First-principles data

At the r²SCAN level, Mn<sub>2</sub>Au<sub>3</sub>Al(1 1 0) [P4mm, tetragonal] (7.1 Å film) (remark: doubtful: the cells may differ in a second way, such as a distortion that only some of them made, so their differences needn't come from the stated change) shows a distance between the film's outermost nuclei of 5.090 Å and a shortest distance between two atoms of 2.632 Å.